First-principles data

| compound | space group | functional | result |
|---|---|---|---|
| tetragonal CaZn4Sn3 | P4/mmm | r2SCAN meta-GGA | formation energy -0.11 eV/atom |
| Zr3NbC4 | Pm-3m | PBEsol+DMFT at 600 K with a fixed double counting | magnetic ions' share of the states at the poorer edge of the gap by DMFT, taken as 0 if there is no gap or a wide band sets it 0.00 % |
| cubic Na3PTe4 | I-43m | r2SCAN+rVV10 | plasma frequency 0.41 eV; rms Fermi velocity 2.00 ×10⁵ m/s; resistivity times mean free path 688 ×10⁻¹⁶ Ω m² |
| trigonal LiPbNpBr6 | P-31c | r2SCAN+U | net magnetic moment 0.44 μB/atom |